Computed values

When tetragonal NdVO4 is calculated with r²SCAN+rVV10, the cell volume V is 345.6 Å³, the number of atoms in the cell is 24 and the volume per atom is 14.40 Å³. When HfZrPtS6 (space group P3m1) is calculated with DFT-LDA, the unit cell volume is 178.0 Å³ and the number of formula units Z is 1. When ScOs2 (space group Fd-3m) is calculated with HSE06 hybrid DFT, the unit cell volume (Z = 8) is 393.5 Å³ and the volume per atom is 16.40 Å³. When Ti3Si (space group Fm-3m) is calculated with optB86b-vdW, the conventional cell volume (Z = 4) is 244.1 Å³. When CdWS4 (space group I41/a) is calculated with DFT-LDA (remark: doubtful: it relaxed to a cell whose proportions differ from the given one's by over 8%), the unit-cell volume is 567.6 Å³ and the number of formula units Z is 4. We ran PBE0 on rhombohedral Sb (space group R-3m) and found that its unit cell volume (hexagonal axes) is 188.3 Å³, its number of atoms in the cell is 6 and its volume per atom is 31.38 Å³. We ran GGA-PBEsol on Cs2HfMgBr6 (space group P-3m1) and found that its cell volume V (10 atoms) is 318.8 Å³ and its volume per atom is 31.88 Å³. When Ca3SnSe4 (space group Cmmm) is calculated with optB88-vdW, the volume of the conventional unit cell (16 atoms) is 432.5 Å³ and the volume per atom is 27.03 Å³. When Y4SnSbS2 (space group P2/m) is calculated with r²SCAN+SOC, the cell volume (Z = 1) is 204.7 Å³. When SrCdSn (space group P-62m) is calculated with r2SCAN meta-GGA, the volume of the unit cell is 262.7 Å³ and the number of formula units Z is 3. We ran LAK on BSi2N (space group Pmm2) and found that its cell volume is 43.75 Å³ and its number of formula units Z is 1. We ran rev-vdW-DF2 on TiBr2 (space group P-3m1) and found that its volume of the conventional unit cell is 73.14 Å³ and its number of formula units Z is 1. When K2Tl2PbCl6 (space group C2/m) is calculated with r²SCAN+rVV10, the volume of the conventional unit cell is 726.0 Å³ and the number of atoms in the cell is 22. When Ho3Hg (space group Pnma) is calculated with GGA-PBE, the unit-cell volume is 463.8 Å³ and the number of atoms in the cell is 16. We ran PET-OMat-S (machine-learned potential) on Ta2O5 (space group Pbam) and found that its unit cell volume (14 atoms) is 253.8 Å³. When InGa4P2Sb3 (space group R3m) is calculated with HSE06 hybrid DFT, the unit cell volume (hexagonal axes, 30 atoms) is 794.9 Å³.